Computed values

Formula  Space group  Theory  Remark  Result
CdHgSTe  R3m  PBE+D3  -  conventional cell volume (hexagonal axes, 12 atoms) 367.1 Å³
Cd6S2Te3Se  Cm  DFT (PBEsol)  -  conventional cell volume (Z = 2) 715.7 Å³
Cr4BiLiO8  Imm2  SevenNet-0 (machine-learned potential)  doubtful  conventional cell volume 332.7 Å³; number of atoms in the cell 28
In3Ga2P4As  R3m  GFN1-xTB (tight binding)  -  conventional cell volume (hexagonal axes) 739.6 Å³; number of formula units Z 3
In2Ga2AlP5  R3m  PET-OMAD-S (machine-learned potential)  -  conventional cell volume (hexagonal axes) 667.7 Å³; number of formula units Z 3; volume per atom 22.26 Å³
Ni2TiSi  Fm-3m  MACE-MPA-0 (machine-learned potential)  -  conventional cell volume 192.8 Å³; number of formula units Z 4; volume per atom 12.05 Å³
CsCl-type NaBr  Pm-3m  DFT-LDA  -  conventional cell volume 46.94 Å³; number of formula units Z 1
PdPtSbCd  P3m1  DFT (PBE)  -  conventional cell volume (4 atoms) 83.11 Å³
CsCl-type indium monotelluride  -  r2SCAN meta-GGA  -  conventional cell volume 57.44 Å³; number of atoms in the cell 2
Ir3BSb  P21/m  r2SCAN+rVV10  -  conventional cell volume (Z = 16) 1226 Å³
Cu3Al5Pt4Ta2Ti2  Fmm2  EAM (force field)  doubtful: it relaxed to a cell whose proportions differ from the given one's by over 8%  conventional cell volume 972.2 Å³; number of formula units Z 4; volume per atom 15.19 Å³
MoW2Ta2  I4mm  r2SCAN+rVV10  -  conventional cell volume 164.4 Å³; number of atoms in the cell 10
Zr23S32  P1  r2SCAN meta-GGA  -  conventional cell volume 1115 Å³; number of atoms in the cell 55; volume per atom 20.27 Å³
TiNiSi  P4/nmm  DFT (PBEsol)  -  conventional cell volume (6 atoms) 78.25 Å³; volume per atom 13.04 Å³
Ca2RhAuN  P4/mmm  r2SCAN meta-GGA  -  conventional cell volume 94.59 Å³; number of atoms in the cell 5
RhPdZnGa  Cmm2  HSE06 hybrid DFT  -  conventional cell volume 110.7 Å³; number of formula units Z 2
AlBNP  R3m  PET-OMAD-S (machine-learned potential)  -  conventional cell volume (hexagonal axes) 136.9 Å³; number of formula units Z 3; volume per atom 11.41 Å³
Mg4CdSTe4  Imm2  HSE06 hybrid DFT  -  conventional cell volume 633.6 Å³; number of formula units Z 2
LaAg2GaSe4  I222  HSE06 hybrid DFT  -  conventional cell volume 396.5 Å³; number of atoms in the cell 16
indium tantalate  C2  r2SCAN meta-GGA  -  conventional cell volume (48 atoms) 584.3 Å³; volume per atom 12.17 Å³
Cu3TlS2  C2/m  r2SCAN meta-GGA  -  conventional cell volume 431.7 Å³; number of formula units Z 4
Ca2Pd  Pnma  DFT (PBEsol)  -  conventional cell volume 313.8 Å³; number of atoms in the cell 12
BeIr2Li  P-6m2  r2SCAN meta-GGA  -  conventional cell volume 49.52 Å³; number of formula units Z 1
GaAu2Mn  Fm-3m  DFT (PBEsol)  -  conventional cell volume (16 atoms) 252.5 Å³